| formula | space group | theory | isochoric specific heat at 298 K [J/(g K)] |
|---|---|---|---|
| In3O4P | P63 | r²SCAN | 0.353 |
| Ca4P2Te | Fd-3m | r2SCAN+rVV10 | 0.465 |
| Fe2O14P4Sr | P-1 | r2SCAN+U | 0.619 |
| Pb3Zn3WO6(PO4)2 | P321 | r²SCAN | 0.331 |
| NiSiF6 (nickel(II) hexafluorosilicate) | R-3 | r2SCAN+U | 0.739 |
| Na3SbSe3 | P213 | r2SCAN+rVV10 | 0.394 |
| Au2BaS4Sn | C2221 | r2SCAN+rVV10 | 0.237 |
| GaMgMoO4 | Imma | r2SCAN+U | 0.509 |
| AgAlS2 (silver thioaluminate) | Pna21 | r²SCAN | 0.440 |
| ClLuO4W | P-1 | r²SCAN | 0.299 |
| Ag2BeS4Si | I-4 | r²SCAN | 0.445 |
| Cl6IrKMg | P-31c | r2SCAN+rVV10 | 0.441 |
| BaTe (barium monotelluride) | Pm-3m | r2SCAN+rVV10 | 0.186 |
| wülfingite (zinc dihydroxide) | - | r²SCAN | 0.687 |
| CuO3Ta | C2/m | r²SCAN | 0.330 |
| NaCo(SO4)F·2H2O | P21/m | r2SCAN+U | 0.893 |
| K2NiF4-type caesium tetrachlorocadmate | - | r2SCAN+rVV10 | 0.326 |
| Cs3Mo4O16P3 | P1 | r2SCAN+U | 0.406 |
| K4P2Zn | R-3m | r2SCAN+rVV10 | 0.587 |
| BaCaFe4O8 | P-31m | r2SCAN+U | 0.517 |
| γ-iron(III) oxyhydroxide | Cmc21 | r2SCAN+U+rVV10 | 0.689 |
| Ni2PdO4 | Cmmm | r2SCAN+U | 0.462 |
| AgGaMg2Se4 | I-42m | r2SCAN+rVV10 | 0.344 |
| A-site-ordered perovskite Cu3DyFe4O12 | - | r2SCAN+U | 0.494 |
| BiCa2O6Sc | P21/c | r²SCAN | 0.467 |
| thortveitite-type cadmium pyrovanadate | - | r²SCAN | 0.475 |
| Ba2SrO3 | Immm | r²SCAN | 0.338 |
| delta-caesium lead triiodide | - | r2SCAN+rVV10 | 0.172 |
| ordered ZnTe0.5Se0.5 | P-4m2 | r2SCAN+rVV10 | 0.283 |
| B2BaHfO6 | R-3c | r²SCAN | 0.377 |